Calculated properties

rev-vdW-DF2 gives Pb2SnSTeSe [C2] a cell volume V of 370.8 Å³ and a number of atoms in the cell of 12.

SevenNet-l3i5 (machine-learned potential) gives monoclinic LiScTaS₄ [P2/m, monoclinic] a unit-cell volume of 135.9 Å³ and a number of formula units Z of 1.

GGA-PBE gives trigonal Cd₄Zn₄S₇Se [P3m1, trigonal] a unit cell volume (16 atoms) of 375.5 Å³.

r2SCAN+rVV10 gives triclinic Tl₂Al₄Te₉ [P1̄, triclinic] a volume of the conventional unit cell (Z = 1) of 479.4 Å³.

r²SCAN predicts that Rb3NiF7 [P4/mbm] has a unit cell volume of 367.0 Å³ and a number of atoms in the cell of 22.

DFT-LDA gives trigonal Mg₂YAs₂ [P3̄m1, trigonal] a cell volume V of 105.7 Å³ and a number of atoms in the cell of 5.

r²SCAN gives zircon-type PrVO₄ a volume of the conventional unit cell of 355.4 Å³ and a number of formula units Z of 4.

SCAN+rVV10 predicts that cubic Y₂AuIr [Fm3̄m, cubic] has a unit-cell volume (Z = 4) of 333.2 Å³.

r2SCAN+rVV10 gives triclinic Li₂W₄O₈I₃Br₇ [P1̄, triclinic] a unit cell volume of 1107 Å³, a number of formula units Z of 2 and a volume per atom of 23.07 Å³.

GGA-PBE gives tetragonal LaTiGe [P4/nmm, tetragonal] a cell volume V of 143.6 Å³ and a number of atoms in the cell of 6.

r²SCAN predicts that trigonal Ga₂AlAsBi₂ [P3m1, trigonal] has a unit cell volume of 173.7 Å³ and a number of formula units Z of 1.

r²SCAN gives orthorhombic Hf₂TiZr₆Ag₃ [Cmmm, orthorhombic] a volume of the conventional unit cell of 503.0 Å³ and a number of atoms in the cell of 24.